Calculated properties

Within r²SCAN, monoclinic F5InMg (space group C2/c) is found to have a mean on-site interatomic force constant (IFC) for Mg of 205 N/m, a mean on-site interatomic force constant (IFC) for In of 323 N/m and a mean on-site interatomic force constant (IFC) for F of 128 N/m.
tetragonal Br5ClTcTl2 (space group I4mm) was studied in HSE, where its calculated band gap E_g equals 2.5 eV.